First-principles data

r2SCAN predicts that La2YPd9 in P4/mmm, no. 123 has an unscreened Drude plasma energy of 4.04 eV, a minimum unscreened ħω_p over polarizations of 3.57 eV, a lowest plasmon excitation energy of 1.05 eV, a width of the transparency window above the plasmon of 0.39 eV, a solar absorptance of an opaque sample of 52 % and a T_vis of a 10 nm film of 19 %. HSE06 + spin-orbit coupling predicts that conduction-band electrons in rubidium guanidinate in Pnma, no. 62 has an absolute Seebeck coefficient S(T = 900 K) at doping level N = 1e+18 cm⁻³ of -766 μV/K, an absolute Seebeck coefficient S(T = 900 K) at doping level N = 1e+19 cm⁻³ of -568 μV/K, an absolute Seebeck coefficient S(T = 900 K) at doping level N = 1e+20 cm⁻³ of -369 μV/K and an absolute Seebeck coefficient S(T = 900 K) at doping level N = 1e+21 cm⁻³ of -170 μV/K.